Computed values

Within r2SCAN, AcCuSn (P63/mmc) is found to have a distance to the convex hull of 0.0 meV atom⁻¹, an energy of cohesion of 4.19 eV/atom, a DOS(EF) of 0.18 per eV per atom, a band value of the electronic specific heat coefficient of 1.32 mJ/(mol K²), a density of 8.27 g/cm^3 and a formation energy with SOC of -0.632 eV/atom. CdBiSb (P1) was studied in r²SCAN+rVV10, where its distance to the convex hull equals 110 meV atom⁻¹, its energy of cohesion equals 2.17 eV/atom, its DOS(EF) equals 0.41 per eV per atom, its band value of the electronic specific heat coefficient equals 2.94 mJ/(mol K²), its density equals 8.82 g/cm^3 and its formation energy with SOC equals 0.059 eV/atom. Sc6In5Sn (Immm) was studied in r2SCAN, where its distance to the convex hull equals 18 meV atom⁻¹, its energy of cohesion equals 3.85 eV/atom, its DOS(EF) equals 0.56 per eV per atom, its band value of the electronic specific heat coefficient equals 15.7 mJ/(mol K²), its density equals 5.98 g/cm^3 and its formation energy with SOC equals -0.571 eV/atom. Within r2SCAN, Cu3Ag (P4/mmm) is found to have a distance to the convex hull of 80 meV atom⁻¹, an energy of cohesion of 3.56 eV/atom, a DOS(EF) of 0.28 per eV per atom, a band value of the electronic specific heat coefficient of 2.64 mJ/(mol K²) and a density of 9.57 g/cm^3. Y5Ru3Ga2 (I213) was studied in r2SCAN, where its distance to the convex hull equals 0.0 meV atom⁻¹, its energy of cohesion equals 5.05 eV/atom, its DOS(EF) equals 0.57 per eV per atom, its band value of the electronic specific heat coefficient equals 13.4 mJ/(mol K²) and its density equals 6.70 g/cm^3. Within r2SCAN, Ca2Mn2N3 (C2/m) is found to have a distance to the convex hull of 10 meV atom⁻¹, an energy of cohesion of 4.47 eV/atom, a DOS(EF) of 0.13 per eV per atom, a band value of the electronic specific heat coefficient of 2.17 mJ/(mol K²) and a density of 4.14 g/cm^3. LaCo4Sn6 (I-42m) was studied in r2SCAN, where its distance to the convex hull equals 63 meV atom⁻¹, its energy of cohesion equals 4.00 eV/atom, its DOS(EF) equals 0.47 per eV per atom, its band value of the electronic specific heat coefficient equals 12.3 mJ/(mol K²), its density equals 8.49 g/cm^3 and its formation energy with SOC equals -0.141 eV/atom. Mg2CuGa8 (P4/mmm) was studied in r2SCAN, where its distance to the convex hull equals 82 meV atom⁻¹, its energy of cohesion equals 2.76 eV/atom, its DOS(EF) equals 0.35 per eV per atom, its band value of the electronic specific heat coefficient equals 9.0 mJ/(mol K²) and its density equals 5.84 g/cm^3. Mn3Rh4Ga (I4/mmm) was studied in r2SCAN, where its distance to the convex hull equals 2 meV atom⁻¹, its energy of cohesion equals 4.83 eV/atom, its DOS(EF) equals 0.63 per eV per atom, its band value of the electronic specific heat coefficient equals 11.84 mJ/(mol K²) and its density equals 9.69 g/cm^3. BaMg2PtAu (I4mm) was studied in r2SCAN, where its distance to the convex hull equals 20 meV atom⁻¹, its energy of cohesion equals 3.65 eV/atom, its DOS(EF) equals 0.41 per eV per atom, its band value of the electronic specific heat coefficient equals 4.80 mJ/(mol K²), its density equals 8.03 g/cm^3 and its formation energy with SOC equals -0.725 eV/atom. Pt7Zn3 (C2/m) was studied in r2SCAN, where its distance to the convex hull equals 7 meV atom⁻¹, its energy of cohesion equals 4.83 eV/atom, its DOS(EF) equals 0.62 per eV per atom, its band value of the electronic specific heat coefficient equals 14.7 mJ/(mol K²), its density equals 17.65 g/cm^3 and its formation energy with SOC equals -0.384 eV/atom. Within r2SCAN, La2HfZrP4 (P2/m) is found to have a distance to the convex hull of 31 meV atom⁻¹, an energy of cohesion of 5.81 eV/atom, a DOS(EF) of 0.38 per eV per atom, a band value of the electronic specific heat coefficient of 7.12 mJ/(mol K²), a density of 6.26 g/cm^3 and a formation energy with SOC of -1.630 eV/atom.